DFT results

According to r2SCAN+U ΔSCF, scaled to measurement, rock-salt CaO in Fm-3m has an estimated E<sub>abs</sub> (Ce³⁺, lowest 4f→5d) of 2.44 eV. At the r²SCAN level, cuspidine-type Nd<sub>4</sub>Ga<sub>2</sub>O<sub>9</sub> shows a shear modulus of elasticity of 53.5 GPa, a Young's modulus of 140 GPa, a transverse contraction ratio of 0.31, a crystallographic density D<sub>x</sub> of 6.10 g/cc, a bulk modulus of 124 GPa and a universal anisotropy index A^U of 0.07. According to r2SCAN+U, Ni<sub>2</sub>Mn<sub>3</sub>Ti(PO<sub>4</sub>)<sub>6</sub> in P1 has a net magnetic moment μ of 0.19 Bohr magnetons per atom. According to r²SCAN, CaTi<sub>2</sub>N<sub>3</sub> in Immm (remark: metallic, and in good metals electrons carry most of the heat) has a Wiedemann–Franz estimate of κ<sub>e</sub> at T = 300 K of 15 W/m-K, a Pugh's ductility index (B/G) of 1.76, a longitudinal acoustic velocity of 8.74 km/s, a shear wave velocity of 4.97 km/s, an average speed of sound of 5.53 km/s, a θ<sub>D</sub> of 722 K and a κ<sub>min</sub> of 2.0 W/m-K. At the r2SCAN with spin–orbit coupling level, p-type conduction in MgSiF<sub>6</sub> in R-3 (remark: The holes are so heavy that they may hop rather than move in bands, which the calculation assumes) shows a 300 K Seebeck coefficient when doped to 1e+18 carriers per cubic centimeter of 856 μV K⁻¹, a 300 K Seebeck coefficient when doped to 1e+19 carriers per cubic centimeter of 658 μV K⁻¹, a 300 K Seebeck coefficient when doped to 1e+20 carriers per cubic centimeter of 460 μV K⁻¹ and a 300 K Seebeck coefficient when doped to 1e+21 carriers per cubic centimeter of 267 μV K⁻¹. At the r²SCAN level, BaSr<sub>6</sub>Zn<sub>2</sub> in C2/m shows a second-order elastic constant C<sub>11</sub> of 29.6 GPa, a second-order elastic constant C<sub>12</sub> of 8.0 GPa, a second-order elastic constant C<sub>13</sub> of 6.6 GPa, a second-order elastic constant C<sub>22</sub> of 32.4 GPa, a second-order elastic constant C<sub>23</sub> of 5.3 GPa and a second-order elastic constant C<sub>33</sub> of 29.8 GPa. At the r²SCAN level, BaNiPtIn2 in P4/nmm shows an unscreened plasma energy of the conduction electrons of 4.37 eV, an unscreened plasma energy (minimum over polarisation directions) of 2.93 eV, an energy of the lowest plasmon mode of 10.98 eV, a negative of the ratio of the real to the imaginary part of the permittivity at 633 nm of 0.64, a solar absorptance α<sub>s</sub> (opaque) of 38 % and a luminous transmittance of a 10 nm thick film of 37 %. According to HSEsol, CsNa<sub>3</sub>TiS<sub>4</sub> in P-43m has an E<sub>f</sub> of -1.40 eV atom⁻¹. According to r2SCAN+rVV10 with HSE06 band edges, cubic Si(100) on a rhombohedral NaTmS<sub>2</sub>(10-14) substrate (remark: 4f levels left out) has a ΔE<sub>v</sub> (Si relative to NaTmS<sub>2</sub>) of 1.86 eV and a ΔE<sub>c</sub> (Si relative to NaTmS<sub>2</sub>) of -0.19 eV. At the r²SCAN level, shimazakiite-4O (Ca<sub>2</sub>B<sub>2</sub>O<sub>5</sub>) shows a mean vibrational wavenumber of the Ca sublattice of 226 cm^-1, a mean vibrational wavenumber of the B sublattice of 903 cm^-1 and a mean vibrational wavenumber of the O sublattice of 492 cm^-1. According to HSE06, Cd<sub>2</sub>(SO<sub>4</sub>)(OH)<sub>2</sub> in C2/c has an optical dielectric constant of 2.77, a RI of 1.67, a linear birefringence of 0.030, a sub-bandgap reflectance of 0.062 and a high-frequency polarizability α<sub>∞</sub> of 11.6 Å³ per formula unit. According to r2SCAN+rVV10, C<sub>13</sub>H<sub>16</sub>N<sub>2</sub>O<sub>4</sub> in P-1 has an E<sub>f</sub> of -0.24 eV atom⁻¹. According to r²SCAN, ScAg<sub>8</sub>Zn<sub>2</sub> in C2/m (remark: metallic, and in good metals electrons carry most of the heat) has a Pugh's ductility index (B/G) of 3.49, a longitudinal acoustic velocity of 3.91 km/s, a shear wave velocity of 1.78 km/s, an average speed of sound of 2.01 km/s, a θ<sub>D</sub> of 233 K and a κ<sub>min</sub> of 0.63 W/m-K. According to r2SCAN+rVV10, ZnIn<sub>2</sub>S<sub>4</sub> in P2/m has a m<sub>dh</sub>* of 3.2 m₀, a N<sub>V</sub> (300 K) of 1.4e+20 cm⁻³ and an energy separation ΔE to the next valence band of 0.10 eV. According to SevenNet-0 (machine-learned potential), Sr<sub>2</sub>RuInO<sub>6</sub> in Fm-3m (lattice parameters set to Sr<sub>2</sub>RuAlO<sub>6</sub> values) has a lowest zone-center optical phonon frequency (negative if imaginary) of -216.7 cm^-1. At the HSE06 with spin–orbit coupling level, SrAl2H2 in P-3m1 shows an intrinsic Seebeck coefficient along the a axis at 300 K of -11 μV K⁻¹, an intrinsic Seebeck coefficient along the a axis at 600 K of -10 μV K⁻¹, an intrinsic Seebeck coefficient along the a axis at 900 K of -8 μV K⁻¹, a thermopower S (undoped, c direction, 300 K) of -70 μV K⁻¹, a thermopower S (undoped, c direction, 600 K) of -103 μV K⁻¹ and a thermopower S (undoped, c direction, 900 K) of -121 μV K⁻¹.